{"formula": "Rb3CrO8", "sg": "I-42m", "xc": "DFT-r2SCAN", "cell volume [Å³]": 380.8, "number of formula units Z": 2, "volume per atom [Å³]": 15.87}
{"formula": "Pt2HgS3", "sg": "I-4m2", "xc": "DFT-HSE06", "cell volume V [Å³]": 248.3, "number of formula units Z": 2}
{"formula": "Mo3ZrCN", "sg": "Imm2", "xc": "DFT-r2SCAN", "volume of the conventional unit cell (Z = 2) [Å³]": 155.2, "volume per atom [Å³]": 12.93}
{"formula": "ZnNi17O24Se2", "sg": "R-3m", "xc": "r2SCAN+U", "volume of the conventional unit cell (hexagonal axes) [Å³]": 1374, "number of formula units Z": 3}
{"formula": "MgNa2H4", "sg": "I4/mmm", "xc": "DFT-PBEsol", "cell volume [Å³]": 171.4, "number of formula units Z": 2, "volume per atom [Å³]": 12.24}
{"formula": "NiPtPdSi3", "sg": "Pmm2", "xc": "DFT-PBEsol", "cell volume V (Z = 1) [Å³]": 85.09, "volume per atom [Å³]": 14.18}
{"formula": "Al3GaP4S12Se4", "sg": "P1", "xc": "DFT-PBEsol", "volume of the conventional unit cell [Å³]": 548.6, "number of formula units Z": 1}
{"formula": "Sn2LaO6", "sg": "I-42m", "xc": "DFT (LDA)", "conventional cell volume (Z = 2) [Å³]": 249.3}
{"formula": "Pt2CoNi2Al3", "sg": "R3m", "xc": "DFT-PBEsol", "conventional cell volume (hexagonal axes, Z = 3) [Å³]": 305.7, "volume per atom [Å³]": 12.74}
{"formula": "PtCo2RuSi8", "sg": "P4/mmm", "xc": "DFT-PBEsol", "unit cell volume (12 atoms) [Å³]": 166.0, "volume per atom [Å³]": 13.83}
{"formula": "ordered Ta0.5Nb0.5Sb", "sg": "Imm2", "xc": "PET-MAD-S 1.6+D3(BJ) (machine-learned potential)", "unit cell volume [Å³]": 167.7, "number of atoms in the cell": 8}
{"formula": "PdSrAs", "sg": "P2_13", "xc": "r2SCAN+rVV10", "unit cell volume [Å³]": 285.5, "number of atoms in the cell": 12, "volume per atom [Å³]": 23.79}
{"formula": "Ag2HgSiTe4", "sg": "I-42m", "xc": "PET-OMat-S+D3(BJ) (machine-learned potential)", "unit cell volume [Å³]": 495.1, "number of atoms in the cell": 16}
{"formula": "InAgMg5", "sg": "P4/mmm", "xc": "vdW-DF-C09", "unit cell volume (7 atoms) [Å³]": 154.3, "volume per atom [Å³]": 22.04}
{"formula": "Ti2Cr2C3", "sg": "C2/m", "xc": "DFT-r2SCAN", "unit-cell volume [Å³]": 147.0, "number of formula units Z": 2}
{"formula": "alpha-vanadium pentoxide", "sg": "Pmmn", "xc": "DFT-r2SCAN", "conventional cell volume [Å³]": 178.4, "number of formula units Z": 2}
{"formula": "Al3P2N", "sg": "Cmc2_1", "xc": "DFT-PBE", "unit cell volume [Å³]": 399.6, "number of atoms in the cell": 24, "volume per atom [Å³]": 16.65}
{"formula": "selenium", "sg": "Pm-3m", "xc": "DFT-r2SCAN", "unit-cell volume [Å³]": 22.23, "number of atoms in the cell": 1}
{"formula": "Fe4Ce2Rb2O9", "sg": "Cmmm", "xc": "r2SCAN+U", "volume of the conventional unit cell (34 atoms) [Å³]": 485.5}
{"formula": "Pd2PtCa", "sg": "P4/mmm", "xc": "DFT-r2SCAN", "unit-cell volume (Z = 1) [Å³]": 67.96, "volume per atom [Å³]": 16.99}
{"formula": "W5HfN6", "sg": "P-31m", "xc": "DFT-r2SCAN", "cell volume V [Å³]": 123.6, "number of atoms in the cell": 12}
{"formula": "MoHfSi2C4", "sg": "P3m1", "xc": "DFT-HSE06", "unit cell volume [Å³]": 98.29, "number of atoms in the cell": 8}
{"formula": "La2O2Te", "sg": "P-3m1", "xc": "DFT-r2SCAN", "volume of the conventional unit cell [Å³]": 113.3, "number of formula units Z": 1}
{"formula": "Al6ThSmLa", "sg": "P-6m2", "xc": "DFT-r2SCAN", "unit cell volume [Å³]": 215.6, "number of formula units Z": 1, "volume per atom [Å³]": 23.96}